Compound & Symmetry & Functional & Result \\
\hline
rhombohedral NiFeO3 & R3 & r2SCAN+U & vibrational entropy (50 K) 2.5 J/(mol K); vibrational entropy (100 K) 14.0 J/(mol K); vibrational entropy (200 K) 49.5 J/(mol K); vibrational entropy (298 K) 83.5 J/(mol K); vibrational entropy (600 K) 158.5 J/(mol K); vibrational entropy (1000 K) 219.5 J/(mol K) \\
tetragonal EuOsRhSi2 & I-4m2 & r²SCAN & energy above hull 0.0 meV/atom; cohesive energy 5.89 eV/atom; states at Fermi level 0.62 per eV per atom; unenhanced Sommerfeld coefficient 7.35 mJ/(mol K²); density 9.64 g/cm³; formation energy with spin-orbit coupling -0.873 eV/atom \\